Computed values

tetragonal Al4Co5 (I4/mmm) by PET-OMat-S (machine-learned potential) → conventional cell volume 218.3 Å³, number of atoms in the cell 18
tetragonal AuNiPt4 (P4/mmm) by EAM (force field) → volume of the unit cell 87.83 Å³, number of atoms in the cell 6, volume per atom 14.64 Å³
hexagonal ordered Ti0.75Hf0.25 (P6_3/mmc) by r2SCAN → cell volume 148.5 Å³, number of atoms in the cell 8, volume per atom 18.56 Å³
orthorhombic ordered Mg0.75Zn0.25Se (Pmn2_1) by r2SCAN → unit cell volume (16 atoms) 406.6 Å³, volume per atom 25.41 Å³
α-titanium by LDA → unit cell volume 32.13 Å³, number of atoms in the cell 2
monoclinic BaSiS3 (C2/m) by PET-OMat-S (machine-learned potential) → volume of the conventional unit cell 525.5 Å³, number of formula units Z 4
orthorhombic ordered Zr0.25Ti0.75Si2 (C222) by PET-OMAD-S (machine-learned potential) → unit-cell volume (24 atoms) 346.3 Å³
rhombohedral Re2MnBa4O12 (R-3m) by r2SCAN → cell volume V (hexagonal axes) 796.9 Å³, number of formula units Z 3, volume per atom 13.98 Å³
2H-copper aluminum dioxide by PET-OMAD-S (machine-learned potential) → cell volume (Z = 2) 79.38 Å³
hexagonal IrLu6Te2 (P-62m) by PBEsol → cell volume V 216.4 Å³, number of formula units Z 1, volume per atom 24.05 Å³
trigonal Al2Mn7 (P-3m1) by HSE03 (remark: doubtful) → unit cell volume (Z = 1) 149.5 Å³
tetragonal Zn4TeSeS2 (P-42m) by Stillinger-Weber (force field) → cell volume V 182.8 Å³, number of formula units Z 1
tetragonal Co4Ir (I4/m) by PBEsol → unit-cell volume (10 atoms) 110.2 Å³
sillenite bismuth silicon oxide by PBEsol → unit cell volume 1023 Å³, number of atoms in the cell 66, volume per atom 15.50 Å³
Ti2CO (I41/amd) by r2SCAN → unit cell volume 160.2 Å³, number of atoms in the cell 16
orthorhombic PtNiTi2 (Pmmn) by r2SCAN → unit cell volume (Z = 2) 119.4 Å³